First-principles data

At the G0W0 from r2SCAN level, HgSi2O5 (P-1) shows a calculated E_g,dir − E_g (G0W0, no excitonic effects) of 0.05 eV.